DFT results

| Crystal | Space group | System | Theory | Remark | Result |
|---|---|---|---|---|---|
| Al3CrS6 | R3 | at 300 K | r2SCAN | - | cubic force at classical thermal amplitudes (% of harmonic) 15; percent of heat-carrying phonon scattering due to four-phonon processes 3; percentage contribution of tunneling to thermal conductivity 5 |
| Cs2Ni3S4 | P63/mmc | at 600 K | r2SCAN+rVV10 | - | cubic force at classical thermal amplitudes (% of harmonic) 29; percent of heat-carrying phonon scattering due to four-phonon processes 14; percentage contribution of tunneling to thermal conductivity 7 |
| CoU2O6 | P321 | at 300 K | r2SCAN+U | - | cubic force at classical thermal amplitudes (% of harmonic) 15; percent of heat-carrying phonon scattering due to four-phonon processes 3; percentage contribution of tunneling to thermal conductivity 12 |
| La4Al2O9 | P21/c | at 300 K | r2SCAN | - | cubic force at classical thermal amplitudes (% of harmonic) 15; percent of heat-carrying phonon scattering due to four-phonon processes 11; percentage contribution of tunneling to thermal conductivity 26 |
| GaCrF6 | R-3 | at 300 K | r2SCAN+U | - | cubic force at classical thermal amplitudes (% of harmonic) 18; percent of heat-carrying phonon scattering due to four-phonon processes 7; percentage contribution of tunneling to thermal conductivity 3 |
| SrGe2O5 | Cmce | at 600 K | r2SCAN | - | cubic force at classical thermal amplitudes (% of harmonic) 19; percent of heat-carrying phonon scattering due to four-phonon processes 24; percentage contribution of tunneling to thermal conductivity 36 |
| Sr2ScAlO5 | Cmc2_1 | at 300 K | r2SCAN | - | cubic force at classical thermal amplitudes (% of harmonic) 17; percent of heat-carrying phonon scattering due to four-phonon processes 6; percentage contribution of tunneling to thermal conductivity 7 |
| chromium antimony triselenide | Pnma | at 300 K | r2SCAN+rVV10 | - | cubic force at classical thermal amplitudes (% of harmonic) 18; percent of heat-carrying phonon scattering due to four-phonon processes 12; percentage contribution of tunneling to thermal conductivity 4 |
| Ag2MgMnO4 | P2/m | at 600 K | r2SCAN+U | - | cubic force at classical thermal amplitudes (% of harmonic) 23; percent of heat-carrying phonon scattering due to four-phonon processes 21; percentage contribution of tunneling to thermal conductivity 4 |
| LiNd2OsO6 | P21/c | at 300 K | r2SCAN | - | cubic force at classical thermal amplitudes (% of harmonic) 16; percent of heat-carrying phonon scattering due to four-phonon processes 7; percentage contribution of tunneling to thermal conductivity 9 |
| MgInCr4Se8 | F-43m | at 600 K | r2SCAN | - | cubic force at classical thermal amplitudes (% of harmonic) 27; percent of heat-carrying phonon scattering due to four-phonon processes 8; percentage contribution of tunneling to thermal conductivity 7 |
| Cu4TiS4 | I-42m | at 300 K | r2SCAN | - | cubic force at classical thermal amplitudes (% of harmonic) 20; percent of heat-carrying phonon scattering due to four-phonon processes 13; percentage contribution of tunneling to thermal conductivity 4 |
| sodium hydrogen phosphoramidate | P6_3 | at 300 K | r2SCAN | - | cubic force at classical thermal amplitudes (% of harmonic) 16 |
| rhodium sesquisulfide | R-3c | at 300 K | r2SCAN | - | cubic force at classical thermal amplitudes (% of harmonic) 12; percent of heat-carrying phonon scattering due to four-phonon processes 2; percentage contribution of tunneling to thermal conductivity 1 |
| Zn2Ni3O8 | C2/m | at 600 K | r2SCAN+U | - | cubic force at classical thermal amplitudes (% of harmonic) 19; percent of heat-carrying phonon scattering due to four-phonon processes 13; percentage contribution of tunneling to thermal conductivity 7 |
| Ba6SnNb4O18 | R-3m | at 600 K | r2SCAN | - | cubic force at classical thermal amplitudes (% of harmonic) 22; percent of heat-carrying phonon scattering due to four-phonon processes 16; percentage contribution of tunneling to thermal conductivity 38 |
| gadolinium orthosilicate | C2/c | at 600 K | r2SCAN | - | cubic force at classical thermal amplitudes (% of harmonic) 20; percent of heat-carrying phonon scattering due to four-phonon processes 20; percentage contribution of tunneling to thermal conductivity 32 |
| Sr2PbF6 | Immm | at 300 K | r2SCAN | - | cubic force at classical thermal amplitudes (% of harmonic) 24; percent of heat-carrying phonon scattering due to four-phonon processes 10; percentage contribution of tunneling to thermal conductivity 13 |
| cochromite (cobalt(II) chromite) | - | at 300 K | r2SCAN+U | - | cubic force at classical thermal amplitudes (% of harmonic) 14; percent of heat-carrying phonon scattering due to four-phonon processes 4; percentage contribution of tunneling to thermal conductivity 1 |
| MgGaRhO4 | P4_122 | at 600 K | r2SCAN | - | cubic force at classical thermal amplitudes (% of harmonic) 20; percent of heat-carrying phonon scattering due to four-phonon processes 5; percentage contribution of tunneling to thermal conductivity 5 |
| VO2 | Pbca | at 300 K | r2SCAN+U | These force constants put the top of the spectrum at 813 cm⁻¹, where frozen waves give 856, so the fit is doubtful | cubic force at classical thermal amplitudes (% of harmonic) 14; percent of heat-carrying phonon scattering due to four-phonon processes 3; percentage contribution of tunneling to thermal conductivity 5 |
| Ga7S10 | R32 | at 300 K | r2SCAN | - | cubic force at classical thermal amplitudes (% of harmonic) 17; percent of heat-carrying phonon scattering due to four-phonon processes 7; percentage contribution of tunneling to thermal conductivity 3 |
| BiNiSbO6 | P4_2nm | at 300 K | r2SCAN+U | - | cubic force at classical thermal amplitudes (% of harmonic) 14; percent of heat-carrying phonon scattering due to four-phonon processes 4; percentage contribution of tunneling to thermal conductivity 2 |
| CdBeSe2 | Cm | at 600 K | r2SCAN | - | cubic force at classical thermal amplitudes (% of harmonic) 28; percent of heat-carrying phonon scattering due to four-phonon processes 21; percentage contribution of tunneling to thermal conductivity 5 |
| Ba2MnTiO6 | R-3m | at 600 K | r2SCAN+U | - | cubic force at classical thermal amplitudes (% of harmonic) 20; percent of heat-carrying phonon scattering due to four-phonon processes 10; percentage contribution of tunneling to thermal conductivity 24 |
| CsEuSiS4 | P2_12_12_1 | at 600 K | r2SCAN+rVV10 | - | cubic force at classical thermal amplitudes (% of harmonic) 28; percent of heat-carrying phonon scattering due to four-phonon processes 17; percentage contribution of tunneling to thermal conductivity 25 |
| FeB-type titanium monosilicide | - | at 600 K | r2SCAN | - | cubic force at classical thermal amplitudes (% of harmonic) 19; percent of heat-carrying phonon scattering due to four-phonon processes 5; percentage contribution of tunneling to thermal conductivity 2 |
| PtP2S6 | C2 | at 300 K | r2SCAN+rVV10 | - | cubic force at classical thermal amplitudes (% of harmonic) 14; percent of heat-carrying phonon scattering due to four-phonon processes 5; percentage contribution of tunneling to thermal conductivity 0.00 |
| Sn2WO5 | P21/c | at 600 K | r2SCAN+rVV10 | - | cubic force at classical thermal amplitudes (% of harmonic) 21; percent of heat-carrying phonon scattering due to four-phonon processes 19; percentage contribution of tunneling to thermal conductivity 55 |
| mackinawite (ferrous sulfide) | - | at 300 K | r2SCAN+rVV10 | - | cubic force at classical thermal amplitudes (% of harmonic) 21; percent of heat-carrying phonon scattering due to four-phonon processes 39; percentage contribution of tunneling to thermal conductivity 1 |
| Li2Cu3(SeO3)2(SeO4)2 | C2/c | at 300 K | r2SCAN | - | cubic force at classical thermal amplitudes (% of harmonic) 17; percent of heat-carrying phonon scattering due to four-phonon processes 11; percentage contribution of tunneling to thermal conductivity 17 |
| LaAgSe2 | P21/c | at 300 K | r2SCAN+rVV10 | - | cubic force at classical thermal amplitudes (% of harmonic) 22; percent of heat-carrying phonon scattering due to four-phonon processes 12; percentage contribution of tunneling to thermal conductivity 22 |